r2SCAN+rVV10 predicts that KAgZnCl4 (space group P21/m) has an electric field gradient Vzz at Zn of 1.91 ×10²¹ V/m², a Zn quadrupolar asymmetry parameter ηQ of 0.53, an absolute value of the nuclear quadrupole coupling constant of zinc of 5.62 MHz and a highest-frequency Zn NQR line of 1.61 MHz.

r²SCAN predicts that Ni8N (space group Fm-3m) has an electric field gradient Vzz at N of 0.00 ×10²¹ V/m².

r²SCAN predicts that La3MnSi2 (space group Pnma) has an electric field gradient Vzz at Mn of 6.89 ×10²¹ V/m², a Mn quadrupolar asymmetry parameter ηQ of 0.27, an absolute value of the nuclear quadrupole coupling constant of manganese of 55.0 MHz and a highest-frequency Mn NQR line of 16.3 MHz.

r2SCAN+rVV10 predicts that Rb5GdO4 (space group Pmmn) has an electric field gradient Vzz at Gd of 9.91 ×10²¹ V/m², a Gd quadrupolar asymmetry parameter ηQ of 0.37, an absolute value of the nuclear quadrupole coupling constant of gadolinium of 304 MHz and a highest-frequency Gd NQR line of 156 MHz.